DFT results

HSE06 gives interstitial H in Cu2MgSiTe4 (space group I-42m) a (+1/−1) thermodynamic transition level above the valence band edge of 0.50 eV and a (+1/−1) thermodynamic transition level below the conduction band edge of 1.06 eV.

HSE06 predicts that Sb(Ge) in δ-germanium disulphide (space group I4_1/acd) has a (+1/0) thermodynamic transition level above the valence band edge of 1.86 eV, a (+1/0) thermodynamic transition level below the conduction band edge of 1.49 eV, a (0/−1) thermodynamic transition level above the valence band edge of 2.08 eV and a (0/−1) thermodynamic transition level below the conduction band edge of 1.28 eV.

r2SCAN with HSE06 band edges predicts that N(O) in pseudobrookite magnesium dititanate (8f site at (0, 0.31, 0.06)) has a (+3/+2) thermodynamic transition level above the valence band edge of 1.70 eV and a (+3/+2) thermodynamic transition level below the conduction band edge of 2.78 eV.

r2SCAN with HSE06 band edges gives Ni on Hf's site in Sr7Hf(BO3)6 (space group R-3) (remark: further charges may be stable) a (0/−1) thermodynamic transition level above the valence band edge of 1.83 eV, a (0/−1) thermodynamic transition level below the conduction band edge of 4.29 eV, a (−1/−2) thermodynamic transition level above the valence band edge of 2.19 eV, a (−1/−2) thermodynamic transition level below the conduction band edge of 3.93 eV, a (−2/−3) thermodynamic transition level above the valence band edge of 5.50 eV and a (−2/−3) thermodynamic transition level below the conduction band edge of 0.63 eV.

HSE06 gives N(O) in La3GaO6 (space group Cmc2_1) (position 4a, x/a = 0, y/b = 0.45, z/c = 0.7) a (+3/+2) thermodynamic transition level above the valence band edge of 1.32 eV, a (+3/+2) thermodynamic transition level below the conduction band edge of 4.16 eV, a (0/−1) thermodynamic transition level above the valence band edge of 2.37 eV and a (0/−1) thermodynamic transition level below the conduction band edge of 3.11 eV.

r2SCAN+rVV10 with HSE06 band edges gives V(As) in BaGa2As2 (space group P2_1/c) (crystallographic site 4e, x/a = 0.29, y/b = 0.11, z/c = 0.97) a (−1/−3) thermodynamic transition level above the valence band edge of 1.43 eV and a (−1/−3) thermodynamic transition level below the conduction band edge of 0.30 eV.

HSE06 predicts that V(P) in CuP10 (space group P-1) (2i position, fractional coordinates 0.17, 0.13, 0.01) has a (+1/0) thermodynamic transition level above the valence band edge of 0.02 eV, a (+1/0) thermodynamic transition level below the conduction band edge of 1.65 eV, a (0/−1) thermodynamic transition level above the valence band edge of 0.68 eV and a (0/−1) thermodynamic transition level below the conduction band edge of 0.99 eV.

r2SCAN with HSE06 band edges gives C on O's site in La2O2(SO4) (space group C2/c) (site 8f at 0.09 0.37 0.79) (remark: further charges may be stable) a (+4/+2) thermodynamic transition level above the valence band edge of 1.99 eV, a (+4/+2) thermodynamic transition level below the conduction band edge of 4.80 eV, a (+2/−1) thermodynamic transition level above the valence band edge of 3.14 eV, a (+2/−1) thermodynamic transition level below the conduction band edge of 3.65 eV, a (−1/−2) thermodynamic transition level above the valence band edge of 3.58 eV and a (−1/−2) thermodynamic transition level below the conduction band edge of 3.22 eV.